{"formula": "ordered Cd0.5Zn0.5Te", "sg": "P-4m2", "case": "Te_Cd", "xc": "r2SCAN+rVV10 with HSE06 band edges", "transition level above valence band (-1/-2) [eV]": 1.41, "transition level below conduction band (-1/-2) [eV]": 0.41}
{"formula": "ScRuAuZn", "sg": "Pmmm", "xc": "r2SCAN", "states at the Fermi level per eV per atom of its element (Sc 3d)": 0.19, "states at the Fermi level per eV per atom of its element (Ru 4d)": 0.31, "states at the Fermi level per eV per atom of its element (Au 5d)": 0.029, "states at the Fermi level per eV per atom of its element (Zn 3d)": 0.006}
{"formula": "TaAlGe", "sg": "F222", "xc": "r2SCAN", "states at the Fermi level per eV per atom of its element (Ta 5d)": 0.64, "states at the Fermi level per eV per atom of its element (Al 3p)": 0.095, "states at the Fermi level per eV per atom of its element (Ge 4s)": 0.016, "states at the Fermi level per eV per atom of its element (Ge 4p)": 0.12}
{"formula": "NSe2O", "sg": "P-1", "xc": "rVV10", "lowest optical phonon at the zone centre (negative if imaginary) [cm⁻¹]": 39.81}
{"formula": "Sr2Pt8Ge", "sg": "Amm2", "xc": "r2SCAN", "mean Bader charge (Sr) [e]": 1.46, "mean Bader charge (Pt) [e]": -0.44, "mean Bader charge (Ge) [e]": 0.59}
{"formula": "amorphous silicon-arsenic-selenium (16 at.% Si, 22 at.% As and 62 at.% Se)", "xc": "r2SCAN+rVV10", "remark": "a learned potential made the glass", "harmonic heat capacity (100 K) [J/(g K)]": 0.224, "harmonic heat capacity (150 K) [J/(g K)]": 0.273, "harmonic heat capacity (200 K) [J/(g K)]": 0.301, "harmonic heat capacity (250 K) [J/(g K)]": 0.317, "harmonic heat capacity (300 K) [J/(g K)]": 0.328, "harmonic heat capacity (400 K) [J/(g K)]": 0.339}
{"formula": "Sr2CoN2", "sg": "I4/mmm", "xc": "r2SCAN", "vibrational free energy (50 K) [meV/atom]": 47, "vibrational free energy (100 K) [meV/atom]": 44, "vibrational free energy (200 K) [meV/atom]": 29, "vibrational free energy (298 K) [meV/atom]": 5, "vibrational free energy (600 K) [meV/atom]": -109, "vibrational free energy (1000 K) [meV/atom]": -318}
{"formula": "In2SbBi", "sg": "P-4m2", "xc": "SCAN0", "remark": "doubtful: the k-mesh, or the interpolation on it, may be too coarse", "computed band gap [eV]": 0.66}